Simulation summary

We ran r2SCAN+rVV10 on NaRuH2Cl8 in C2/m and found that its VB1–VB2 splitting in the spin channel of the VBM is 0.06 eV.

When monoclinic Fe$_2$PdO$_5$ in C2/c is calculated with r2SCAN+U and HSE06, the high-frequency dielectric constant is 7.55, the ionic dielectric constant ε$_{ion}$ is 9.21, the refraction index is 2.75, the Δn is 0.210, the sub-bandgap reflectance is 0.218 and the electronic polarisability is 13.9 Å³ per formula unit.